Calculated properties

According to r²SCAN, Zn2Ga12Al5 [C2/m] has a bulk resistivity times mean free path along the axis where the product is largest of 11.0 ×10⁻¹⁶ Ω m². According to r²SCAN, Au₅ZnSn [P4/mmm] has a bulk resistivity times mean free path along the axis where the product is largest of 11.3 ×10⁻¹⁶ Ω m². At the r²SCAN level, Fe4Pd5Pt4 [I4/m] shows a bulk resistivity times mean free path along the axis where the product is largest of 20.0 ×10⁻¹⁶ Ω m² and a degree of spin polarization of the current of 65 %. According to r²SCAN, Ta₅Ge [Cmmm] has a bulk resistivity times mean free path along the axis where the product is largest of 22.0 ×10⁻¹⁶ Ω m². At the r²SCAN level, PdPtCuAl [Pmmm] shows a bulk resistivity times mean free path along the axis where the product is largest of 26.4 ×10⁻¹⁶ Ω m². According to r²SCAN, Ba₂Mn₂P₂N [C2/m] has a bulk resistivity times mean free path along the axis where the product is largest of 809 ×10⁻¹⁶ Ω m². According to r²SCAN+rVV10, PdTe₂Se₄ [Cmmm] has a bulk resistivity times mean free path along the axis where the product is largest of 18.0 ×10⁻¹⁶ Ω m². According to r²SCAN, Zr₃BBi [Cmcm] has a bulk resistivity times mean free path along the axis where the product is largest of 26.5 ×10⁻¹⁶ Ω m².